DFT results

tetragonal ZrO2(101) grown on 1L WS2
functional: r2SCAN+rVV10
remark: this method missed its lab check
static dielectric constant κ of the film's parent bulk crystal perpendicular to the interface: 49.9
surface-normal component of the film material's bulk electronic dielectric tensor: 5.11

P63mc AlN(11-20) on Im-3m Ta(100)
functional: r2SCAN+rVV10
remark: this method missed its lab check
static dielectric constant κ of the film's parent bulk crystal perpendicular to the interface: 7.74
surface-normal component of the film material's bulk electronic dielectric tensor: 4.19